First-principles data

Compound & Space group & Theory & Remark & Result \\
\hline
CsCl-type TmCd & Pm-3m, #221 & DFT-r2SCAN & - & unit-cell volume (Z = 1) 49.34 Å³ \\
Li2 Po1 S3 & C2/c, #15 & r2SCANh & - & unit-cell volume (48 atoms) 956.6 Å³; volume per atom 19.93 Å³ \\
InAlP$_{2}$ (indium aluminum phosphide) & I-42d, #122 & DFT-HSE06 & - & unit-cell volume 365.9 Å³; number of formula units Z 4; volume per atom 22.87 Å³ \\
Pd1 S5 Si2 & Amm2, #38 & optB86b-vdW & - & unit-cell volume 388.8 Å³; number of atoms in the cell 16 \\
Ac$_{6}$AgS$_{4}$ (actinium silver sulfide) & I4/mmm, #139 & r2SCAN+rVV10 & - & unit-cell volume (22 atoms) 675.0 Å³; volume per atom 30.68 Å³ \\
Al-Mn compound AlMn & Pm-3m, #221 & RPBE & not the ground state & unit-cell volume (Z = 1) 28.37 Å³ \\
Mg1 O6 P2 & C2/c, #15 & DFT-r2SCAN & - & unit-cell volume 405.7 Å³; number of formula units Z 4 \\
Ti-Ag-Ga compound TiAgGa & P4/nmm, #129 & DFT-PBEsol & - & unit-cell volume 95.77 Å³; number of atoms in the cell 6 \\
ZrTiTe3 & P21/m & PET-OMat-S (machine-learned potential) & - & unit-cell volume 266.6 Å³; number of formula units Z 2 \\
PbFCl-type BaFI & - & PET-OMat-S+D3(BJ) (machine-learned potential) & - & unit-cell volume (Z = 2) 173.6 Å³; volume per atom 28.94 Å³ \\
half-Heusler TiNiSi & - & DFT-r2SCAN & - & unit-cell volume (12 atoms) 170.2 Å³; volume per atom 14.18 Å³ \\
Ti-W compound TiW & Cmmm, #65 & DFT-PBE & - & unit-cell volume 64.62 Å³; number of atoms in the cell 4 \\
NbNiSi & P4/nmm & DFT-PBE & - & unit-cell volume (6 atoms) 92.93 Å³ \\
KMgP (potassium magnesium phosphide) & P4/nmm, #129 & r2SCANh & - & unit-cell volume 149.2 Å³; number of formula units Z 2; volume per atom 24.87 Å³ \\
CaMgZnAs$_{2}$ (calcium magnesium zinc arsenide) & P3m1, #156 & r2SCAN+rVV10 & - & unit-cell volume (5 atoms) 108.6 Å³ \\
LaAu$_{3}$Si$_{2}$ (lanthanum gold silicide) & Cmcm, #63 & DFT-r2SCAN & - & unit-cell volume (24 atoms) 463.0 Å³ \\